Formula, Symmetry, Method, Phonon free energy at 50 K [meV atom⁻¹], Phonon free energy at 100 K [meV atom⁻¹], Phonon free energy at 200 K [meV atom⁻¹], Phonon free energy at 298 K [meV atom⁻¹], Phonon free energy at 600 K [meV atom⁻¹], Phonon free energy at 1000 K [meV atom⁻¹]
pyrochlore Tm₂Mn₂O₇, -, r²SCAN+U, 71, 69, 61, 46, -34, -197
CaLa₂Te₄, P2/m, r²SCAN+rVV10, 18, 10, -19, -60, -231, -518
CoGe2, Cmce, DFT-r2SCAN, 34, 31, 15, -12, -136, -360
BaLaCuTe₂Se, Cmcm, r²SCAN+rVV10, 17, 10, -20, -61, -233, -521
Y2Zn17, R-3m, DFT-r2SCAN, 26, 21, 0.0, -33, -178, -430
Fe₂MnSi, Fm3̄m, DFT-r2SCAN, 50, 49, 40, 22, -73, -257
NaFeAs, P4/nmm, DFT-r2SCAN, 31, 27, 9, -19, -151, -385
ordered Hf₀.₅Zr₀.₅O₂, Cmmm, DFT-r2SCAN, 65, 63, 54, 38, -49, -220